{"formula": "amorphous silicon-carbon-hydrogen (20 at.% Si, 72 at.% C and 8 at.% H, 2.715 g/cm3)", "xc": "r2SCAN+rVV10", "remark": "a learned potential made the glass", "Young's modulus [GPa]": 296.250, "mean coordination number (MCN)": 3.615, "average nearest-neighbor bond length [Å]": 1.696, "energy of formation from the elements [eV atom⁻¹]": 0.485, "pressure (−Tr(σ)/3) [GPa]": 5.223}
{"formula": "amorphous Si-C-N (13 at.% C and 9 at.% N, balance Si, 2.483 g/cm3)", "xc": "r2SCAN+rVV10", "remark": "a learned potential made the glass", "Young's modulus [GPa]": 146.746, "average nearest-neighbor bond length [Å]": 2.169, "energy of formation from the elements [eV atom⁻¹]": 0.080, "pressure (−Tr(σ)/3) [GPa]": -2.508}
{"formula": "amorphous carbon-hydrogen (94 at.% C and 6 at.% H, 2.896 g/cm3)", "xc": "r2SCAN+rVV10", "remark": "a learned potential made the glass", "Young's modulus [GPa]": 598.275, "mean coordination number (MCN)": 3.602, "average nearest-neighbor bond length [Å]": 1.513, "energy of formation from the elements [eV atom⁻¹]": 0.573, "pressure (−Tr(σ)/3) [GPa]": 6.420}
{"formula": "amorphous Si3N3H4 (2.188 g/cm3)", "xc": "r2SCAN+rVV10", "remark": "a learned potential made the glass", "Young's modulus [GPa]": 88.8, "mean coordination number (MCN)": 3.59, "average nearest-neighbor bond length [Å]": 1.755, "energy of formation from the elements [eV atom⁻¹]": -0.584, "pressure (−Tr(σ)/3) [GPa]": 2.7}